Simulation summary

Calculations on S4 Se1 Ti1 (space group P2/m) ((100) plane strained biaxially by -2.4%) with HSE06+D3 yield an onset of the high-absorption region (α ≥ 10/μm) of 1.595 eV, a reflectance at 589 nm of 52.20 %, a n(589 nm) of 4.150, an imaginary refractive index (589 nm) of 2.864, a n(193 nm) of 1.494 and an imaginary refractive index (193 nm) of 2.706.
Calculations on P1 Sb1 Sr2 Zn1 (space group Cmc2_1) (at a pressure of 4 GPa) with PBEsol yield an onset of the high-absorption region (α ≥ 10/μm) of 1.611 eV, a reflectance at 589 nm of 40.88 %, a n(589 nm) of 4.203, an imaginary refractive index (589 nm) of 1.169, a n(193 nm) of 1.263 and an imaginary refractive index (193 nm) of 1.923.
With r2SCAN, we obtain for Ni2In-type SrF2 (space group P6_3/mmc) an onset of the high-absorption region (α ≥ 10/μm) of 8.348 eV, a reflectance at 589 nm of 4.743 %, a n(589 nm) of 1.557, an imaginary refractive index (589 nm) of 0.000, a n(193 nm) of 1.690 and an imaginary refractive index (193 nm) of 0.000. Experiment gives SrF2 (8-coordinated Sr) a refractive index of 1.435 (at 589 nm).
With rMS-RPBEl, we obtain for Co1 H6 Na1 Rb2 (space group P-3m1) an onset of the high-absorption region (α ≥ 10/μm) of 4.502 eV, a reflectance at 589 nm of 7.095 %, a n(589 nm) of 1.726, an imaginary refractive index (589 nm) of 0.000, a n(193 nm) of 1.250 and an imaginary refractive index (193 nm) of 0.549.
With PBE0, we obtain for Cu1 Nb1 O3 (space group P2_1/c) an onset of the high-absorption region (α ≥ 10/μm) of 3.000 eV, a reflectance at 589 nm of 21.86 %, a n(589 nm) of 2.756, an imaginary refractive index (589 nm) of 0.000, a n(193 nm) of 2.523 and an imaginary refractive index (193 nm) of 0.560.
Calculations on MgLiCuSiSTe3 (space group P1) with r2SCAN yield an onset of the high-absorption region (α ≥ 10/μm) of 2.239 eV, a reflectance at 589 nm of 27.70 %, a n(589 nm) of 3.199, an imaginary refractive index (589 nm) of 0.258, a n(193 nm) of 2.088 and an imaginary refractive index (193 nm) of 2.071.
With HSE06, we obtain for As1 Bi1 Rb2 Sn2 (space group P3m1) an onset of the high-absorption region (α ≥ 10/μm) of 1.748 eV, a reflectance at 589 nm of 34.59 %, a n(589 nm) of 3.619, an imaginary refractive index (589 nm) of 0.892, a n(193 nm) of 0.750 and an imaginary refractive index (193 nm) of 1.755.
With TASK, we obtain for Bi2 O6 Te1 (space group Cmce) an onset of the high-absorption region (α ≥ 10/μm) of 3.538 eV, a reflectance at 589 nm of 14.92 %, a n(589 nm) of 2.259, an imaginary refractive index (589 nm) of 0.000, a n(193 nm) of 2.651 and an imaginary refractive index (193 nm) of 0.981.
Calculations on Hf1 S6 Se2 Sn3 (space group P3m1) with TM yield an onset of the high-absorption region (α ≥ 10/μm) of 2.215 eV, a reflectance at 589 nm of 31.93 %, a n(589 nm) of 3.564, an imaginary refractive index (589 nm) of 0.337, a n(193 nm) of 2.072 and an imaginary refractive index (193 nm) of 2.279.
With r2SCAN, we obtain for Ir2As2TeSe (space group P21) an onset of the high-absorption region (α ≥ 10/μm) of 2.019 eV, a reflectance at 589 nm of 47.18 %, a n(589 nm) of 5.305, an imaginary refractive index (589 nm) of 0.650, a n(193 nm) of 1.704 and an imaginary refractive index (193 nm) of 2.492.
Calculations on MgPb3Se2Te2 (space group Cmm2) with mBJ yield an onset of the high-absorption region (α ≥ 10/μm) of 1.874 eV, a reflectance at 589 nm of 45.66 %, a n(589 nm) of 4.961, an imaginary refractive index (589 nm) of 0.994 and an imaginary refractive index (193 nm) of 1.554.
Calculations on Sn3Pb5O8 (space group I4mm) with HSE06 (remark: doubtful) yield an onset of the high-absorption region (α ≥ 10/μm) of 3.313 eV.
Calculations on SnGeSe4 (space group I-4) (1 + 1 superlattice) with HSE06 yield an onset of the high-absorption region (α ≥ 10/μm) of 2.828 eV, a reflectance at 589 nm of 23.22 %, a n(589 nm) of 2.860, an imaginary refractive index (589 nm) of 0.000, a n(193 nm) of 1.996 and an imaginary refractive index (193 nm) of 1.790.
Calculations on Ca2 H2 O3 (space group P-3m1) (ε = +1.6% along [11-20], all other strain components zero) with r2SCAN+rVV10 yield an onset of the high-absorption region (α ≥ 10/μm) of 5.579 eV, a reflectance at 589 nm of 7.111 %, a n(589 nm) of 1.727, an imaginary refractive index (589 nm) of 0.000, a n(193 nm) of 1.919 and an imaginary refractive index (193 nm) of 0.430.
With r2SCAN, we obtain for BeZn3TeS3 (space group R3m) (Cm order with 50% unlike pairs) an onset of the high-absorption region (α ≥ 10/μm) of 3.718 eV, a reflectance at 589 nm of 20.67 %, a n(589 nm) of 2.667, an imaginary refractive index (589 nm) of 0.041, a n(193 nm) of 2.631 and an imaginary refractive index (193 nm) of 2.516.
With PBEsol, we obtain for delafossite AgAlO2 (space group R-3m) (ε = +1.5% along [11-20], all other strain components zero) an onset of the high-absorption region (α ≥ 10/μm) of 2.888 eV, a reflectance at 589 nm of 21.51 %, a n(589 nm) of 2.730, an imaginary refractive index (589 nm) of 0.000, a n(193 nm) of 0.937 and an imaginary refractive index (193 nm) of 0.810.